crystal & symmetry & method & remark & result \\
\hline
CdGaSbS & R3m & r²SCAN & - & net moment per formula unit 0.00 μB \\
TiLi$_5$P$_3$ & Imm2, no. 44 & HSE06 & - & total magnetic moment per formula unit 0.00 μB \\
La3Ta2N6 & C2/m & r²SCAN & - & net moment per formula unit 0.00 μB \\
Ti$_8$HfC & Cmmm, no. 65 & r²SCAN & - & magnetic moment 0.00 μB per formula unit \\
SrAl2Ge2 & P-3m1 & r²SCAN & - & total magnetic moment per formula unit 0.00 μB \\
HfTiV2Se8 & Cmm2 & AM05 & another spin order may be lower & net magnetic moment 1.92 μB per formula unit \\
Mo$_2$Ti$_3$Si$_3$C & C222$_1$, no. 20 & r²SCAN & - & total magnetic moment 0.00 μB per formula unit \\
CaNb$_2$O$_6$ (calcium metaniobate) & C2/m, no. 12 & r2SCAN+rVV10 & - & magnetic moment 0.00 μB/formula unit \\
Tl2UOF5 & I4mm & r2SCAN+rVV10 & - & magnetic moment 0.00 μB/formula unit \\
Fe3Pd & C2/m & PBEsol & another spin order may be lower & magnetic moment per formula unit 8.30 μB \\
AlVSc$_2$O$_6$ & R3, no. 146 & HSE06 & other calculations of this phase find no net moment & total spin moment per formula unit 2.0 μB \\
In$_2$MnSe$_3$S & P1, no. 1 & r2SCAN+rVV10 & - & net magnetic moment 0.00 μB/formula unit \\
GaSiO$_3$ & I4$_1$/a, no. 88 & r²SCAN & - & magnetic moment 0.00 μB per formula unit \\
Ir$_3$Pu$_4$Li & Im-3m, no. 229 & r²SCAN & - & net moment 20.09 μB per formula unit \\
VTa$_2$N$_5$ & Cmcm, no. 63 & r²SCAN & - & total magnetic moment 0.00 μB/formula unit \\
MgNi2Pd9Te2 & P4/mmm & PBEsol & - & magnetic moment per formula unit 0.00 μB \\
L12 PtFe$_3$ & - & PBE & - & total spin moment 8.5 μB/formula unit \\
LuW & Fd-3m & r²SCAN & - & magnetic moment 0.00 μB per formula unit \\
ZnNi$_2$Fe & Pmmm, no. 47 & LDA & - & total magnetic moment 3.54 μB per formula unit \\
OsF6 & R-3 & r2SCAN+D3(BJ) & another spin order may be lower & magnetic moment 2.00 μB/formula unit \\
CuMnThGe$_2$ & P4$_2$/mmc, no. 131 & PBE & - & total magnetic moment per formula unit 3.12 μB \\
ZrCu$_2$Ba$_2$S$_5$ & C2/m, no. 12 & r2SCAN+rVV10 & - & net moment per formula unit 0.00 μB \\
CoFe$_2$O$_4$ (cobalt ferrite) & Imma, no. 74 & HSE06 & - & magnetic moment 3.00 μB per formula unit \\
CdSr$_2$As$_2$ & Cmc2$_1$, no. 36 & r2SCANh & - & net moment 0.00 μB/formula unit \\
MnCoNi10 & C2/m & optB86b-vdW & another spin order may be lower & total magnetic moment 10.95 μB per formula unit \\
MnCu$_2$GeS$_4$ & I-42m, no. 121 & PBEsol & other calculations of this phase find no net moment & total magnetic moment 4.92 μB/formula unit \\
Co3Ru & Fm-3m & r²SCAN & - & net moment 7.6 μB/formula unit \\
rock-salt europium(II) oxide & - & r2SCAN+rVV10 & - & total spin moment per formula unit 6.97 μB \\
RhScO$_3$ & Ibca, no. 73 & HSEsol & - & net moment 0.00 μB per formula unit \\
Nb$_5$N$_6$ & P6$_3$/mcm, no. 193 & r²SCAN & - & total magnetic moment 0.00 μB/formula unit \\
Sn$_{13}$Ni$_4$Ca$_7$ & P4/m, no. 83 & PBE & - & total spin moment per formula unit 0.00 μB \\
BaSr4O5 & R-3m & r²SCAN & - & magnetic moment 0.00 μB per formula unit \\